Computed values

| compound | symmetry | theory | remark | result |
|---|---|---|---|---|
| B2 Ca1 Rh2 | Fddd | r²SCAN | - | net magnetic moment 0.00 μB per formula unit |
| Br1 I5 Pa1 Rb2 | I4mm | r2SCAN+rVV10 | - | net magnetic moment 0.00 μB/formula unit |
| Fe1 Na1 O3 | R-3 | BEEF-vdW | - | magnetic moment 0.00 μB per formula unit |
| As1 Li1 O4 V1 | Cmcm | PBE+U | - | magnetic moment 0.00 μB/formula unit |
| Al4 Ni15 V1 | P4/mmm | r²SCAN | the magnetic order is undecided | total spin moment 2.67 μB/formula unit |
| Cr3 Li2 O8 Sb1 | P4_332 | r2SCAN+U | the magnetic order is undecided | magnetic moment 3.00 μB/formula unit |
| Br6 Ti1 V1 | C2 | r2SCAN+U+rVV10 | the magnetic order is undecided | net moment per formula unit 3.00 μB |
| Cd1 O4 V2 | Cmcm | optPBE-vdW | not the ground state | magnetic moment 1.03 μB per formula unit |
| B2 Nb1 O6 Rb1 | Cm | r²SCAN | - | net moment 0.00 μB/formula unit |
| Ca1 Hg2 Sc1 | Fm-3m | r²SCAN | - | net moment m per formula unit 0.00 μB |
| Li1 Nb1 Ta1 | Cmme | r²SCAN | - | total magnetic moment 0.00 μB/formula unit |
| Fe1 La2 O6 Sc1 | P4/mmm | r²SCAN | another spin order may be lower | magnetic moment 4.12 μB/formula unit |
| Co2 Pt1 Sc1 | Pmmn | r²SCAN | - | net magnetic moment 3.3 μB per formula unit |
| L10 NiFe | - | GGA-PBEsol | - | total magnetic moment 3.22 μB/formula unit |
| Ni3Cu4 | C2/m | r²SCAN | another spin order may be lower | total magnetic moment per formula unit 1.25 μB |
| Ba1 Bi4 Cs1 O18 Rb5 Zr4 | P3m1 | r²SCAN | - | total spin moment 0.00 μB/formula unit |